Computed values

| Compound | Space group | Theory | Principal component of the electric field gradient at the francium site [×10²¹ V/m²] | Asymmetry parameter η of the Fr EFG tensor |
|---|---|---|---|---|
| Fr2In4O7 | P-31m | DFT (r2SCAN) | -17.9 | 0.00 |